{"compound": "BaHgSn", "space_group": "P63/mmc", "method": "DFT (r2SCAN)", "ratio of absorption cross-section to particle volume for a small sphere suspended in water at wavelengths of 400 to 700 nm [μm²/μm³]": 17, "ratio of absorption cross-section to particle volume for a small sphere suspended in water at wavelengths of 700 to 1350 nm [μm²/μm³]": 4.8}
{"compound": "Al2In2Sb5Tl", "space_group": "Imm2", "system": "pressurized to 1.5 GPa", "method": "DFT (r2SCAN)", "lowest zone-center optical phonon frequency (negative if imaginary) [cm⁻¹]": 22.98}
{"compound": "CoPt2Sc4Zn", "space_group": "R-3m", "method": "r2SCAN + SOC", "orbital moment μL of Co for spins parallel to [0.50 1 −0.14] [Bohr magnetons]": 0.048, "orbital moment μL of Co for spins parallel to [0.50 1 0.22] [Bohr magnetons]": 0.053, "orbital moment μL of Pt for spins parallel to [0.50 1 0.22] [Bohr magnetons]": 0.002}
{"compound": "chalcopyrite P2SiZn", "space_group": "I-42d", "method": "PBE+D3", "C33 [GPa]": 141, "C44 [GPa]": 72.7, "C66 [GPa]": 70.8}
{"compound": "BaCs4F6", "space_group": "R-3c", "method": "DFT (r2SCAN)", "electronic band gap at the r2SCAN level without SOC [eV]": 6.33}
{"compound": "Na3PoS2", "space_group": "Ibam", "method": "r2SCAN+rVV10", "heat of formation [eV atom⁻¹]": -0.97}
{"compound": "Al2Ti", "space_group": "Cmmm", "system": "(010) face", "method": "DFT (r2SCAN)", "surface energy per unit area [J/m^2]": 1.70}
{"compound": "agmantinite (Ag2MnS4Sn)", "method": "DFT (r2SCAN)", "ΔE to next VB (same spin) [eV]": 0.00}
{"compound": "Pt8Rh2V", "space_group": "C2/m", "method": "DFT (r2SCAN)", "partial DOS of V 3d states at EF per eV and V atom": 1.23, "partial DOS of Rh 4d states at EF per eV and Rh atom": 1.55, "partial DOS of Pt 5d states at EF per eV and Pt atom": 0.91}
{"compound": "RhPt3Cu", "space_group": "P21/m", "method": "DFT (r2SCAN)", "magnetization [T]": 0.23, "P(EF) [%]": 16}
{"compound": "Fe13Ge2", "space_group": "C2/m", "system": "(201) face", "method": "DFT (r2SCAN)", "surface energy per unit area [J/m^2]": 2.40}
{"compound": "GaMnSe5Sr2", "space_group": "Cmc21", "method": "r2SCAN+rVV10", "centroid of the occupied Se 4p PDOS (EF = 0) [eV]": -2.45}
{"compound": "Sr3LaNb3O12", "space_group": "R3", "method": "DFT (r2SCAN)", "theoretical energy band gap [eV]": 3.72}
{"compound": "Ti3InN", "space_group": "Pm-3m", "system": "In 3d core level, reference: indium, in space group 139", "method": "DFT (r2SCAN)", "EB referred to the Fermi level [eV]": 443.72, "core-level shift (CLS) [eV]": -0.18, "core-level binding energy shift due to initial-state effects [eV]": -0.17, "relaxation contribution to the binding energy shift [eV]": -0.01}
{"compound": "F8LiZn3", "space_group": "Cm", "method": "hybrid DFT (HSE06)", "theoretical energy band gap [eV]": 0.00}
{"compound": "F8Rb3Ta", "space_group": "P63mc", "method": "DFT (r2SCAN)", "energy above the convex hull [meV per atom]": 0.0, "cohesive energy Ec [eV atom⁻¹]": 4.82, "mass per unit volume [g/cm^3]": 4.72, "ΔEf with SOC [eV atom⁻¹]": -3.380}
{"compound": "ZnAl2Te4", "space_group": "I-4", "method": "r2SCAN + SOC", "undoped a-axis Seebeck coefficient at 900 K [μV K⁻¹]": -307, "Seebeck coefficient Sc of the undoped material at 900 K [μV K⁻¹]": -345}
{"compound": "CaK2SnTe4", "space_group": "I-42m", "method": "r2SCAN+rVV10", "energy above the convex hull [meV per atom]": 31, "cohesive energy Ec [eV atom⁻¹]": 3.27, "mass per unit volume [g/cm^3]": 4.42, "ΔEf with SOC [eV atom⁻¹]": -1.075}
{"compound": "ordered Hg0.5Zn0.5Se", "space_group": "Pna21", "system": "(100) face, outermost layer HgZnSe2, subsurface HgZnSe2, from the bulk band edges", "method": "r2SCAN+rVV10", "conduction band minimum below the vacuum level [eV]": 5.21}
{"compound": "BiInO2S", "space_group": "P4mm", "method": "DFT-LDA", "relative permittivity εr (electronic contribution, averaged over directions)": 7.108, "n∞ (orientational average)": 2.666, "Δn (ne − no)": -0.254, "lowest zone-center optical phonon frequency (negative if imaginary) [cm⁻¹]": 81.10}
{"compound": "CeCl4Rb", "space_group": "Pnma", "method": "r2SCAN+U", "theoretical energy band gap [eV]": 1.97}
{"compound": "Y5AlSn2", "space_group": "I4/mcm", "method": "DFT (r2SCAN)", "ηQ(Sn)": 0.74}
{"compound": "CaZrGeO5", "space_group": "C2/c", "method": "DFT (r2SCAN)", "Zr quadrupolar coupling constant CQ (absolute value) [MHz]": 57.3, "frequency of the uppermost Zr NQR line [MHz]": 16.6, "main component Vzz of the EFG tensor at Ge [×10²¹ V/m²]": 2.67, "ηQ(Ge)": 0.82, "Ge quadrupolar coupling constant CQ (absolute value) [MHz]": 12.7, "frequency of the uppermost Ge NQR line [MHz]": 1.99}
{"compound": "Bi4MgO28P8", "space_group": "P1", "method": "DFT (r2SCAN)", "average QTAIM charge of Bi [e]": 2.26, "average QTAIM charge of Mg [e]": 1.78, "average QTAIM charge of P [e]": 3.88, "average QTAIM charge of O [e]": -1.49}